Simulation summary

compound; space group; functional; volume [Å³/atom]
CuAlGeS4; I-4; r²SCAN+D4; 19.8